r2SCAN predicts that AsBaNi2P (No. 107) (remark: metallic, and in good metals electrons carry most of the heat) has a bulk over shear modulus of 2.14, a longitudinal sound speed of 4.44 km/s, a transverse sound speed of 2.38 km/s, a mean sound speed of 2.66 km/s, a Debye temperature of 296 K and a minimum lattice thermal conductivity of 0.71 W/(m K).